- RuMo5Al2 (#115): r2SCAN ab-plane electron-phonon resistivity at 300 K 20.48 μΩ-cm, phonon-limited electrical resistivity ρc at 300 K 19.07 μΩ-cm, electron-phonon coupling parameter 0.401, electron mean free path (EMFP) at 300 K 6.118 nm